DFT results

Within r²SCAN, Nb5WC3N3 (P3m1, #156) is found to have an a-axis length of 2.978 Å and a unit-cell parameter c of 17.21 Å.
Within GGA-PBEsol, Ca2V3O8 (C2/m, #12) (+0.75% equibiaxial strain in (001)) is found to have a mean density of states in a window of roughly ±0.4 eV centred on EF of 0.502 states/eV per atom, a degree of spin polarisation around EF of 71.29 %, a largest on-site spin moment of 0.835 μB, an elastic strain energy of 3.121 meV per atom and an average in-plane normal stress (+ tensile, − compressive) of 1.940 GPa.